Crystal & Symmetry & Functional & Remark & Result \\
\hline
TiMo2Co & Imm2 & HSEsol & another spin order may be lower & total magnetic moment 1.59 μB/formula unit \\
La$_2$RuN$_3$ & Immm & DFT-r2SCAN & - & total magnetic moment per formula unit 0.00 μB \\
TiIr3Al2 & P4/mmm & DFT-r2SCAN & - & net magnetic moment per f.u. 0.00 μ_B \\
Co$_2$PdNi & P2$_1$/m & DFT-r2SCAN & another spin order may be lower & magnetic moment per formula unit 4.87 μB \\
La$_4$CuCd$_3$ & P4/mmm & DFT-r2SCAN & - & net magnetic moment 0.8 μB/formula unit \\
Na$_2$BaO$_2$ & P$\bar{3}$m1 & r2SCAN+rVV10 & - & net magnetic moment 0.00 μB/formula unit \\
Y$_{12}$Ni$_6$Pb & Im$\bar{3}$ & DFT-r2SCAN & - & net moment 1.80 μB/formula unit \\
UOsGa$_5$ & P4/mmm & DFT (LDA) & - & total spin moment per formula unit 0.00 μB \\
MnPd$_5$P & P4/mmm & DFT-PBEsol & - & total spin moment per formula unit 4.40 μB \\
TaMn$_2$Si & Fm$\bar{3}$m & DFT-PBEsol & - & magnetic moment 0.92 μB/formula unit \\
Nb2S & Cmcm & r2SCAN+D4 & - & total spin moment per formula unit 0.00 μB \\
L10 FePd & P4/mmm & DFT-PBE & - & magnetic moment 3.23 μB/formula unit \\
Mo$_2$Ni$_3$Si & P6$_3$/mmc & DFT-r2SCAN & the magnetic order is undecided & total magnetic moment 1.45 μB/formula unit \\
TlCuMg$_{17}$Cd$_5$S$_{24}$ & P1 & r2SCANh & - & magnetic moment 0.00 μB per formula unit \\
ZnIBr & P222$_1$ & r2SCAN+rVV10 & - & net moment per formula unit 0.00 μB \\
PbCdTe2 & I-42d & DFT-r2SCAN & - & magnetic moment 0.00 μB per formula unit \\
Cr2TiS4 & Cm & DFT-r2SCAN & - & total magnetic moment 0.00 μB per formula unit \\
SrTi(BO$_3$)$_2$ & R$\bar{3}$ & DFT-r2SCAN & - & magnetic moment per formula unit 0.00 μB \\
Ti2V & P63/mmc & DFT-PBEsol & - & magnetic moment per formula unit 0.00 μB \\
La2O2Te & I4/mmm & r2SCAN+rVV10 & - & net magnetic moment per f.u. 0.00 μ_B \\
Mn2SCl2 & P-3m1 & r2SCAN+rVV10 & - & total magnetic moment per formula unit 0.00 μB \\
NaLiNiO$_2$ & P3m1 & TASK & another spin order may be lower & net magnetic moment 2.0 μB per formula unit \\
Y$_2$RuCo$_3$ & R$\bar{3}$m & MS2 & - & total magnetic moment 3.90 μB/formula unit \\
FrRuF$_6$ & R$\bar{3}$m & HLE17 & other calculations of this phase find no net moment & total spin moment 3.00 μB/formula unit \\
MnWIr$_6$ & P$\bar{6}$m2 & vdW-DF2 & not the ground state & net magnetic moment 2.56 μB/formula unit \\
Rh2Zn & R-3m & rev-vdW-DF2 & - & magnetic moment 0.00 μB/formula unit \\
LaSn$_3$Si$_3$ & P$\bar{1}$ & DFT-r2SCAN & - & net magnetic moment 0.00 μB per formula unit \\
K$_2$HgPb$_4$ & I$\bar{4}$2m & r2SCAN+rVV10 & - & net magnetic moment 0.00 μB/formula unit \\
Sc$_2$BiTe & R3m & r2SCAN+rVV10 & - & magnetic moment 0.63 μB per formula unit \\
Li2TiSiO5 & P4/nmm & DFT-PBEsol & - & magnetic moment per formula unit 0.00 μB \\
Fe$_7$(P$_6$TeO$_{24}$)(PO$_4$)$_6$ & P1 & r2SCAN+U & - & net magnetic moment 0.00 μB per formula unit \\
CaPbAl$_4$O$_8$ & Imm2 & DFT-r2SCAN & - & magnetic moment 0.00 μB per formula unit \\